Simulation summary

## ZrO2, Nb migration by the vacancy mechanism, monoclinic, on Zr's site, paired with a vacancy of Zr, charge -3
hybrid DFT (HSE06) results
remark: this method missed its lab check
barrier height for migration in the [0 0 1] direction: 3.19 eV

## MgIn2Se2S2 (R-3m)
hybrid DFT (HSE06) results
calculated energy gap: 2.13 eV